First-principles data

When rock salt AgF is calculated with rev-vdW-DF2, the cell volume V is 121.5 Å³ and the number of formula units Z is 4.

When NaLiMg2V2O8 in Amm2 is calculated with DFT (PBE), the conventional cell volume is 328.6 Å³ and the number of formula units Z is 2.

We ran HSE06+D3 on monoclinic C6ON4 in P2_1/c and found that its volume of the conventional unit cell (Z = 4) is 661.8 Å³ and its volume per atom is 15.04 Å³.

When hexagonal Ga2Pt3Er in P6_3/mmc is calculated with DFT (r2SCAN), the unit cell volume (12 atoms) is 202.2 Å³.

When tetragonal Rh2FeTi3 in P4/mmm is calculated with DFT (r2SCAN), the unit cell volume is 84.32 Å³ and the number of atoms in the cell is 6.

When trigonal AuCu2 in P-3m1 is calculated with DFT (r2SCAN), the cell volume V (Z = 1) is 41.55 Å³.

We ran GFN1-xTB (tight binding) on B3GaP4 in P3m1 and found that its cell volume is 115.7 Å³, its number of atoms in the cell is 8 and its volume per atom is 14.46 Å³.

We ran sX-LDA on orthorhombic TiSi3C4 in Amm2 and found that its volume of the unit cell (Z = 2) is 171.3 Å³.

When Ti3Mo2Al in P4/mmm is calculated with DFT (PBEsol), the unit cell volume is 93.67 Å³ and the number of formula units Z is 1.

We ran hybrid DFT (HSE06) on orthorhombic HfC2N4 in Pbcn and found that its cell volume (Z = 4) is 462.0 Å³.

When tetragonal ZnBa3O4 in P4/mmm is calculated with DFT (r2SCAN), the cell volume is 606.4 Å³ and the number of formula units Z is 4.

We ran DFT (PBEsol) on tetragonal Ni6TaGe in P4/mmm and found that its unit cell volume (8 atoms) is 91.60 Å³ and its volume per atom is 11.45 Å³.

We ran DFT (r2SCAN) on tetragonal MoFr3H8 in I-42m and found that its conventional cell volume is 448.1 Å³ and its number of atoms in the cell is 24.

When orthorhombic Ir5V in Cmmm is calculated with DFT (PBEsol) (remark: doubtful: it relaxed to a cell whose proportions differ from the given one's by over 8%), the volume of the unit cell is 165.4 Å³, the number of formula units Z is 2 and the volume per atom is 13.79 Å³.

When rhombohedral Al2ScYO6 in R32 is calculated with RPBE, the cell volume (hexagonal axes) is 310.1 Å³ and the number of atoms in the cell is 30.

We ran PET-MAD-S 1.6 (machine-learned potential) on Li4SO in P4/mmm and found that its unit-cell volume (6 atoms) is 68.65 Å³ and its volume per atom is 11.44 Å³.

We ran r²SCAN+SOC on ZrTiNb4Mo6 in C2/m and found that its unit cell volume is 402.8 Å³, its number of formula units Z is 2 and its volume per atom is 16.78 Å³.

We ran r²SCAN+U on Mg6VO8 in Fm-3m and found that its conventional cell volume is 592.8 Å³ and its number of formula units Z is 4.

When rock salt SrO in Fm-3m is calculated with SCAN, the cell volume V (8 atoms) is 137.3 Å³.

When RbPdSn3 in P63/mmc is calculated with r²SCAN+rVV10, the volume of the unit cell is 265.1 Å³ and the number of atoms in the cell is 10.

We ran PET-OMat-S (machine-learned potential) on trigonal ordered ZnS0.125Se0.5Te0.375 in P3m1 and found that its unit cell volume (16 atoms) is 406.2 Å³.

When monoclinic Be2ZnTe3 in C2 is calculated with r²SCAN+rVV10, the unit-cell volume (24 atoms) is 580.6 Å³.

We ran DFT (PBEsol) on rock salt SnTe in Fm-3m and found that its volume of the conventional unit cell (8 atoms) is 248.8 Å³.

We ran DFT (r2SCAN) on Y4TaN5 in I4 and found that its volume of the conventional unit cell (Z = 2) is 273.7 Å³.

When cubic Ag4PdCa in F-43m is calculated with r²SCAN+SOC, the cell volume V (Z = 4) is 460.5 Å³.

When monoclinic Ag6MgY in C2/m is calculated with DFT (r2SCAN), the volume of the unit cell (16 atoms) is 300.6 Å³.

When triclinic AlNi2SiGe2 in P1 is calculated with PET-OMat-S (machine-learned potential), the cell volume V is 171.0 Å³ and the number of formula units Z is 2.

We ran DFT (r2SCAN) on tetragonal Ta9Th in P4/nmm and found that its cell volume is 387.0 Å³ and its number of atoms in the cell is 20.

When SrK6F8 in R-3 is calculated with PET-MAD-S 1.6 (machine-learned potential), the volume of the unit cell (hexagonal axes) is 839.1 Å³, the number of atoms in the cell is 45 and the volume per atom is 18.65 Å³.

We ran DFT (r2SCAN) on orthorhombic ScZr3Mg3 in Cmcm and found that its cell volume V (28 atoms) is 646.1 Å³ and its volume per atom is 23.08 Å³.

When Hf3RuIn2 in P4/mmm is calculated with vdW-DF2, the unit cell volume (6 atoms) is 131.3 Å³ and the volume per atom is 21.89 Å³.

We ran DFT (r2SCAN) on trigonal ZnLi2Ge3 in P3m1 and found that its conventional cell volume (6 atoms) is 102.1 Å³ and its volume per atom is 17.01 Å³.